An O monovacancy in X1-lanthanum oxyorthosilicate (4e site at (0.11, 0.13, 0.95), most favorable growth conditions for the defect) was studied in r2SCAN with HSE06 band edges (remark: further charges may be stable), where its formation energy at the VBM for charge state +2 equals -6.28 eV, its formation energy at the VBM for charge state +1 equals -2.66 eV, its formation energy at the VBM for charge state 0 equals 2.20 eV and its formation energy at the VBM for charge state -1 equals 7.73 eV. Within r2SCAN with HSE06 band edges, La substituting for Ba in BaAgScS3 (Pnma) (Δμ at the growth limit of lowest defect ΔH_f) is found to have a formation energy at the VBM for charge state +1 of 0.19 eV and a formation energy at the VBM for charge state 0 of 2.03 eV. A Ca monovacancy in CaAg2SiSe4 (I222) (Δμ at the growth limit of lowest defect ΔH_f) was studied in r2SCAN+rVV10 with HSE06 band edges (remark: Its formation energy is below zero at every Fermi level, so either the crystal takes up this defect in bulk, or a competing phase that would limit it isn't listed), where its formation energy at the VBM for charge state 0 equals -0.96 eV, its formation energy at the VBM for charge state -1 equals -0.94 eV and its formation energy at the VBM for charge state -2 equals -0.86 eV. Within r2SCAN with HSE06 band edges, Ti on Ca's site in orthorhombic CaTiO3 (Pnma) (in the growth that favours it most) (remark: further charges may be stable; By its imaginary polar vibration the perfect crystal would distort at 0 K, and these numbers are for the undistorted form) is found to have a formation energy at the VBM for charge state +2 of -6.19 eV and a formation energy at the VBM for charge state +1 of -2.79 eV.